According to r2SCAN, Ti4Zr3 (No. 176) has an energy above the convex hull of 50 meV per atom, a cohesive energy (E_coh) of 5.07 eV/atom, a N(E_F) of 1.10 per eV per atom, a bare electronic specific heat coefficient γ of 18.13 mJ/(mol K²) and a crystallographic density D_x of 5.53 g/cm3.